Calculated properties

## tetragonal Cu3BiSr2O6 (space group P4/mmm)
DFT (r2SCAN) results
m_e*: 1.00 m_e

## orthorhombic AlGa3BAs5 (space group Imm2)
TASK results
m_e*: 0.18 m_e

## Bi4V2O11 (space group P1)
DFT (r2SCAN) results
m_e*: 5.40 m_e

## tetragonal HgAg2GeS4 (space group I-42m)
hybrid DFT (HSE06) results
m_e*: 0.15 m_e